YTiPt6 (P4/mmm, No. 123)
functional: PBEsol + SOC
a-axis resistivity at 300 K: 20 μΩ cm
c-axis resistivity at 300 K: 25 μΩ cm

LaNi2GeAs (P4/nmm)
functional: r2SCAN meta-GGA
a-axis resistivity at 300 K: 23 μΩ cm
c-axis resistivity at 300 K: 33 μΩ cm

Sc2MgRh4Ga (P4/mmm, No. 123)
functional: r2SCAN meta-GGA
a-axis resistivity at 300 K: 7.8 μΩ cm
c-axis resistivity at 300 K: 7.8 μΩ cm

ScGe2 (Cmcm, No. 63)
functional: r2SCAN meta-GGA
a-axis resistivity at 300 K: 19 μΩ cm
resistivity ρ_b at T = 300 K: 33 μΩ cm
c-axis resistivity at 300 K: 14 μΩ cm